First-principles data

- a-Si57C37H6 (2.329 g/cm3): r2SCAN+rVV10 (remark: a learned potential made the glass; this method failed its lab check; its conductivities tend to be low) Allen-Feldman thermal conductivity (600 K) 0.966 W/(m K)
- Ba6IrPdAg2 (space group R3): r²SCAN elastic constant (C11) 30.4 GPa, elastic constant (C12) 17.1 GPa, elastic constant (C13) 17.5 GPa, elastic constant (C33) 27.2 GPa, elastic constant (C44) 10.0 GPa, elastic constant (C14) -1.0 GPa
- sillenite-type TiBi12O20: r²SCAN electron Frohlich coupling 2.43, electron polaron binding 114 meV, electron polaron mass 1.3 m_e, hole Frohlich coupling 2.94, hole polaron binding 139 meV, hole polaron mass 2.3 m_e
- tetragonal Pt4Pd2Y2B (space group I4/mmm, no. 139): r²SCAN mean Bader charge (Y) 1.84 e, mean Bader charge (Pd) -0.39 e, mean Bader charge (Pt) -0.81 e, mean Bader charge (B) 0.35 e
- TaNbPt2Ga2 (space group Pm): r²SCAN energy above hull 0.0 meV/atom, cohesive energy 5.95 eV/atom, density 12.21 g/cm³, formation energy with spin-orbit coupling -0.717 eV/atom
- monoclinic InMnCa2O5 (space group P2_1, no. 4), at T = 300 K: r2SCAN+U median speed (heat carriers along the best direction) 2.2 km/s, median lifetime (heat carriers along the best direction) 1.6 ps
- PdAgO2 (space group Pmmm), -1% biaxial strain in the (001) plane: r²SCAN lowest optical phonon at the zone centre (negative if imaginary) 111.2 cm⁻¹
- monoclinic Mn3Zr2Si4 (space group P2_1/c, no. 14): r²SCAN net moment 0.00 μB/atom
- trigonal V2Ga4O9 (space group P-3c1, no. 165), at T = 600 K: r2SCAN+U lattice thermal conductivity within one 100 nm grain (a) 2.8 W/(m K), lattice thermal conductivity within one 100 nm grain (b) 2.8 W/(m K), lattice thermal conductivity within one 100 nm grain (c) 3.4 W/(m K)
- Rb2HgO2 (space group I4/mmm), (110) surface, 5.8 Å film: HSE12s+SOC surface ionization energy 4.73 eV
- trigonal VWC2 (space group P31m, no. 157): PBEsol lowest optical phonon at the zone centre (negative if imaginary) 112.5 cm⁻¹, resistivity from phonons at 300 K (in the basal plane) 35.32 μΩ cm, resistivity from phonons at 300 K (along c) 72.57 μΩ cm, electron-phonon coupling constant λ 0.571, electrons' mean free path at 300 K 3.772 nm
- Sr5Al2Bi (space group I4/mcm): r²SCAN elastic constant (C11) 48.3 GPa, elastic constant (C12) 13.8 GPa, elastic constant (C13) 19.2 GPa, elastic constant (C33) 33.1 GPa, elastic constant (C44) 20.8 GPa, elastic constant (C66) 21.6 GPa
- tetragonal CrGeO4 (space group P-42_1m, no. 113), in the MoGeO4 lattice: vdW-DF-cx density of states within about 0.4 eV of the Fermi level 0.235 states/eV per atom, spin polarisation near the Fermi level 99.49 %, largest spin moment on one atom 2.095 μB
- tetragonal BaSbTe2F (space group P4/nmm, no. 129): r2SCAN+rVV10 electrons per atom (filled shells, Ba 5p) 6.0, band centre from the valence band top (filled shells, Ba 5p) -12.62 eV, electrons per atom (filled shells, Sb 5s) 1.9, band centre from the valence band top (filled shells, Sb 5s) -9.05 eV, electrons per atom (filled shells, Sb 5p) 2.7, band centre from the valence band top (filled shells, Sb 5p) -3.51 eV
- monoclinic PuCrTl2S4 (space group P2/m, no. 10): r²SCAN site moments (Cr) 3.00 μB, site moments (Pu) 4.61 μB
- tetragonal Ga4Rh5Mg (space group P4/mmm, no. 123): r²SCAN colour CIELAB (L*) 75, colour CIELAB (a*) -1, colour CIELAB (b*) 1, colour CIELAB (C*) 1
- hexagonal Al6Zn2Au (space group P-62m, no. 189): OFR2 calculated band gap 0.00 eV
- tetragonal NaFr2I (space group P4/mmm, no. 123): r2SCAN+rVV10 energy of formation -0.81 eV/atom
- tetragonal AlCo2Ti3 (space group P4/mmm, no. 123): r²SCAN quadrupole coupling size (Al) 2.48 MHz, highest NQR line (Al) 0.743 MHz
- Ba (110)/ThO2 (111): r2SCAN+rVV10 (remark: this method failed a lab check: a work of adhesion's change between two substrates) work of separation 0.61 J/m², work of adhesion (at most twice the metal's surface energy) 0.61 J/m², contact angle 58 degrees
- cubic AlAg2LiF6 (space group Fm-3m, no. 225): HSE06 calculated band gap 4.32 eV
- monoclinic NaScCr2O8·2H2O (space group C2/c, no. 15): r²SCAN energy above hull 0.0 meV/atom, cohesive energy 4.67 eV/atom, density 2.78 g/cm³
- cubic NbCuF6 (space group Fm-3m, no. 225): r2SCAN with spin–orbit coupling (remark: The undoped crystal's own electrons and holes change the coefficient by 10 μV/K or more up to 10¹⁹ per cm³ at 600 K and up to 10²⁰ at 900 K, and the second set's often at heavier doping and lower temperature too. Those values hang on the gap, and on giving electrons and holes the same relaxation time. r2SCAN usually makes a gap too narrow. HSE06 gives these bands a gap of 1.89 eV) undoped conductivity over relaxation time (300 K) 6.7e-05 ×10¹⁸ per Ω m s, undoped conductivity over relaxation time (600 K) 0.062 ×10¹⁸ per Ω m s, undoped conductivity over relaxation time (900 K) 0.57 ×10¹⁸ per Ω m s
- PtAl4Si (space group P4/mmm): HSE06 density of states within about 0.2 eV of the Fermi level 0.203 states/eV per atom, shear modulus (Hill average) 61.21 GPa, Young's modulus (Hill average) 155.5 GPa, elastic constant C11 192.0 GPa, elastic constant C12 74.49 GPa, elastic constant C13 79.85 GPa
- hexagonal AlAgY (space group P-62m, no. 189): r²SCAN shear modulus 38.2 GPa, Young's modulus 99.4 GPa, Poisson ratio 0.30, density 5.82 g/cm³, hydrostatic bulk modulus 83.5 GPa, universal anisotropy index 0.53
- BiAsTe3 (space group Cm): r2SCAN+D3(BJ) lowest optical phonon at the zone centre (negative if imaginary) 17.25 cm⁻¹
- hexagonal Co4TbB (space group P6/mmm, no. 191): r²SCAN nearest neighbours (Co–B) 2.05 Å, nearest neighbours (Co–Co) 2.42 Å, nearest neighbours (Tb–Co) 2.90 Å
- chalcopyrite AlCuTe2: r2SCAN+rVV10 with independent particles and HSE06's gap, at long wavelengths long-wave birefringence by independent particles 0.011, long-wave refractive index by independent particles 2.83; vs experimental value: refractive index = 3.3 (chalcopyrite)
- Cu (111)/MoSe2 monolayer: r2SCAN+rVV10 unrelaxed work of separation 0.913 J/m², spacing 2.485 Å, work function of the contact 4.958 eV, change of vacuum level on adding the sheet -0.573 eV
- rhombohedral ZnPtPdLa (space group R3m, no. 160): r²SCAN volume 20.6 Å³/atom
- tetragonal Nb2Ta2SrO6 (space group P4/mmm, no. 123): r²SCAN states at Fermi level with spin-orbit coupling 0.17 per eV per atom
- tetragonal CuPdTi4 (space group P4/mmm, no. 123): r²SCAN volume 15.6 Å³/atom